RaMoN3 (C2/m) / r2SCAN meta-GGA / mean Ra Bader volume 29.2 Å³ / mean Mo Bader volume 11.6 Å³ / mean N Bader volume 15.5 Å³
Ti6CBr12 (No. 2) / r²SCAN+U+rVV10 / mean Ti Bader volume 10.5 Å³ / mean C Bader volume 15.5 Å³ / mean Br Bader volume 32.0 Å³
PdNb3S6 (R-3) / r2SCAN meta-GGA / mean Pd Bader volume 15.8 Å³ / mean Nb Bader volume 12.4 Å³ / mean S Bader volume 22.0 Å³
C7H15BrN2O (No. 4) / r²SCAN+rVV10 / mean C Bader volume 8.6 Å³ / mean H Bader volume 5.9 Å³ / mean O Bader volume 17.0 Å³ / mean N Bader volume 16.3 Å³ / mean Br Bader volume 40.8 Å³
Cs7TaP4 (Pmn21) / r²SCAN+rVV10 / mean Cs Bader volume 38.5 Å³ / mean Ta Bader volume 16.9 Å³ / mean P Bader volume 41.4 Å³
CaBe2Ge2 (No. 129) / r2SCAN meta-GGA / mean Ca Bader volume 13.2 Å³ / mean Be Bader volume 3.6 Å³ / mean Ge Bader volume 29.4 Å³
Y2Co4Ge3P (No. 99) / r2SCAN meta-GGA / mean Y Bader volume 14.6 Å³ / mean Co Bader volume 13.0 Å³ / mean Ge Bader volume 17.6 Å³ / mean P Bader volume 17.1 Å³
SrTaO2N (No. 9) / r2SCAN meta-GGA / mean Sr Bader volume 16.0 Å³ / mean Ta Bader volume 9.4 Å³ / mean O Bader volume 13.1 Å³ / mean N Bader volume 14.2 Å³
ordered Mn2CoGe0.5Si0.5 (No. 115) / r2SCAN meta-GGA / mean Mn Bader volume 10.8 Å³ / mean Co Bader volume 12.1 Å³ / mean Ge Bader volume 15.0 Å³ / mean Si Bader volume 13.7 Å³
CeCoGe2 (No. 63) / r2SCAN meta-GGA / mean Ce Bader volume 20.5 Å³ / mean Co Bader volume 14.1 Å³ / mean Ge Bader volume 19.8 Å³
Ba3Au8Bi3 (C2/m) / r²SCAN+rVV10 / mean Ba Bader volume 25.8 Å³ / mean Au Bader volume 25.5 Å³ / mean Bi Bader volume 27.5 Å³
Hf2NiIr3Si4 (No. 115) / r2SCAN meta-GGA / mean Hf Bader volume 13.5 Å³ / mean Ni Bader volume 11.8 Å³ / mean Ir Bader volume 23.7 Å³ / mean Si Bader volume 10.2 Å³